First-principles data

Mg₂Pd₄Au₃ (space group C2/m) / r2SCAN / mean interband ε2 from 800 to 2500 nm: 32
AuBiF₄ (space group I4₁/amd) / PBEsol / hole mass (harmonic mean over directions): 5.394 m_e
CuReF6 (space group P-1) / r2SCAN shifted to the HSE06 gap / calculated onset above band gap: 0.03 eV / onset of direct absorption at 10 per μm: 2.28 eV / direct absorption at 589 nm: 0.00 per μm / efficiency of an ideal solar cell 0.5 μm thick by direct absorption: 17.1 %
Ag(111) (Fm3̄m) on a Cu₂CdSiSe₄(010) (Pmn2₁) substrate / r2SCAN+rVV10 / shortest distance across: 2.57 Å / interface dipole: 0.0717 eV